tetragonal Tl₉SmTe₆ (space group No. 87) by r2SCAN+rVV10 -> unit cell volume (Z = 2) 1043 Å³, volume per atom 32.59 Å³
tetragonal Tl₂CaF₄ (space group No. 139) by HSEsol -> unit cell volume (14 atoms) 265.3 Å³
triclinic BaSr₃La₄N₄Se₄ (space group No. 1) by DFT (PBEsol) -> unit cell volume 428.6 Å³, number of formula units Z 1, volume per atom 26.78 Å³
NiAs-type BaO (space group No. 194) by r2SCAN meta-GGA -> unit cell volume (4 atoms) 82.16 Å³
tetragonal MoNi₂Si₂ (space group No. 127) by MACE-MPA-0 (machine-learned potential) -> unit cell volume 120.4 Å³, number of formula units Z 2
BaCl2·2H2O (space group P4/nmm) by r2SCAN meta-GGA -> unit cell volume 261.0 Å³, number of atoms in the cell 18
monoclinic Si₃As₄ (space group No. 12) by r2SCAN meta-GGA -> unit cell volume (Z = 8) 1416 Å³
cubic Ta₆PdPt (space group No. 200) by DFT (PBEsol) -> unit cell volume 135.4 Å³, number of atoms in the cell 8
Pb7SnS8 (space group Fm-3m) by r2SCAN0 -> unit cell volume (Z = 4) 1677 Å³
ZnZrF6 (space group R-3) by PET-MAD-S 1.6 (machine-learned potential) -> unit cell volume (hexagonal axes, 24 atoms) 350.3 Å³, volume per atom 14.59 Å³
PdHg4 (space group Im-3m) by r2SCAN meta-GGA -> unit cell volume (Z = 2) 248.0 Å³
orthorhombic Mo₃Al (space group No. 71) by WC -> unit cell volume (Z = 2) 121.4 Å³, volume per atom 15.17 Å³